First-principles data

compound	space group	method	result
TaFeAl2	R3m	r²SCAN	cell volume (hexagonal axes) 2454 Å³; number of formula units Z 42
Pb3SiO5	I4/mcm	HSE	unit-cell volume 540.0 Å³; number of formula units Z 4
TlSbS3	Cmc21	rVV10	cell volume V (20 atoms) 505.2 Å³; volume per atom 25.26 Å³
corundum-type titanium(III) oxide	R3̄c	HSE	cell volume (hexagonal axes) 309.3 Å³; number of atoms in the cell 30